First-principles data

intermetallic NbPd$_{12}$Au$_{3}$ (P4/mmm, no. 123) by r²SCAN → resistivity times mean free path along worst axis 19.9 ×10⁻¹⁶ Ω m², spin polarisation of current 2 %
intermetallic Y$_{3}$MgPd$_{3}$ (Cmcm, no. 63) by r²SCAN → resistivity times mean free path along worst axis 41.1 ×10⁻¹⁶ Ω m²
intermetallic FeIr$_{3}$Al$_{4}$ (I4/mmm, no. 139) by r²SCAN → resistivity times mean free path along worst axis 17.3 ×10⁻¹⁶ Ω m²
Ni3Bi2S2 (R-3m) by r²SCAN → resistivity times mean free path along worst axis 14.6 ×10⁻¹⁶ Ω m²
intermetallic LaMg$_{3}$Ag (Pnma, no. 62) by r²SCAN → resistivity times mean free path along worst axis 38.6 ×10⁻¹⁶ Ω m²
yttrium nickel phosphide YNiP (P-6m2, no. 187) by r²SCAN → resistivity times mean free path along worst axis 49.3 ×10⁻¹⁶ Ω m²
CeAg3Br8 (R-3m) by r2SCAN+rVV10 → resistivity times mean free path along worst axis 120 ×10⁻¹⁶ Ω m², spin polarisation of current -100 %
CaNiCuSi (R3m) by r²SCAN → resistivity times mean free path along worst axis 69.8 ×10⁻¹⁶ Ω m²
intermetallic Pt$_{2}$GaBi (P2$_{1}$/m, no. 11) by r²SCAN → resistivity times mean free path along worst axis 19.5 ×10⁻¹⁶ Ω m²
intermetallic ScTiIn$_{2}$ (P4/mmm, no. 123) by r²SCAN → resistivity times mean free path along worst axis 74.8 ×10⁻¹⁶ Ω m²
intermetallic Y$_{4}$Pd$_{3}$Zn (Pmm2, no. 25) by r²SCAN → resistivity times mean free path along worst axis 39.5 ×10⁻¹⁶ Ω m²
MgTi$_{2}$CoIr$_{2}$Ga$_{2}$ (P-4m2, no. 115) by r²SCAN → resistivity times mean free path along worst axis 26.4 ×10⁻¹⁶ Ω m²
yttrium copper aluminum silicide Y$_{2}$Cu$_{4}$AlSi$_{3}$ (P-4m2, no. 115) by r²SCAN → resistivity times mean free path along worst axis 19.0 ×10⁻¹⁶ Ω m²
intermetallic AgSn$_{5}$ (Cmmm, no. 65) by r²SCAN → resistivity times mean free path along worst axis 12.3 ×10⁻¹⁶ Ω m²
titanium ruthenium silicide TiRuSi (Pnma, no. 62) by r²SCAN → resistivity times mean free path along worst axis 80.8 ×10⁻¹⁶ Ω m²
lanthanum scandium platinum oxide La$_{2}$Sc$_{2}$Pt$_{2}$O (I4/mmm, no. 139) by r²SCAN → resistivity times mean free path along worst axis 17.2 ×10⁻¹⁶ Ω m²
Ca3Cu6P5 (Pmmn) by r²SCAN → resistivity times mean free path along worst axis 54.6 ×10⁻¹⁶ Ω m²
intermetallic GdIn (Pmmm, no. 47) by r²SCAN → resistivity times mean free path along worst axis 43.9 ×10⁻¹⁶ Ω m²
gold copper silicide Au$_{2}$CuSi (Imm2, no. 44) by r²SCAN → resistivity times mean free path along worst axis 21.2 ×10⁻¹⁶ Ω m²
intermetallic Ca$_{6}$ZnGa (I4/mmm, no. 139) by r²SCAN → resistivity times mean free path along worst axis 31.8 ×10⁻¹⁶ Ω m²
WAlB MAB phase by r²SCAN → resistivity times mean free path along worst axis 52.1 ×10⁻¹⁶ Ω m²
intermetallic Fe$_{3}$Co (C2/m, no. 12) by r²SCAN → resistivity times mean free path along worst axis 12.7 ×10⁻¹⁶ Ω m², spin polarisation of current 65 %
intermetallic CaPd$_{2}$Al$_{10}$ (Cmcm, no. 63) by r²SCAN → resistivity times mean free path along worst axis 33.0 ×10⁻¹⁶ Ω m²
Y$_{4}$AuTeS$_{2}$ (P2/m, no. 10) by r²SCAN → resistivity times mean free path along worst axis 36.2 ×10⁻¹⁶ Ω m²
intermetallic CoNi (Pmma, no. 51) by r²SCAN → resistivity times mean free path along worst axis 10.4 ×10⁻¹⁶ Ω m², spin polarisation of current 63 %
Sc3NiRh2 (P4/mmm) by r²SCAN → resistivity times mean free path along worst axis 18.0 ×10⁻¹⁶ Ω m²
intermetallic CaMg$_{2}$Au$_{4}$Al (R-3m, no. 166) by r²SCAN → resistivity times mean free path along worst axis 14.0 ×10⁻¹⁶ Ω m²
CaMgNiGe2 (I-4m2) by r²SCAN → resistivity times mean free path along worst axis 19.8 ×10⁻¹⁶ Ω m²
lanthanum manganese iridium silicide La$_{2}$MnIr$_{3}$Si$_{4}$ (P-4m2, no. 115) by r²SCAN → resistivity times mean free path along worst axis 75.8 ×10⁻¹⁶ Ω m²
La2YMgN (P4/mmm) by r2SCAN+rVV10 → resistivity times mean free path along worst axis 20.4 ×10⁻¹⁶ Ω m²
hafnium cobalt silicide HfCo$_{2}$Si$_{2}$ (I4/mmm, no. 139) by r²SCAN → resistivity times mean free path along worst axis 17.2 ×10⁻¹⁶ Ω m²
MoPt2Ge3 (Pmc21) by r²SCAN → resistivity times mean free path along worst axis 47.9 ×10⁻¹⁶ Ω m²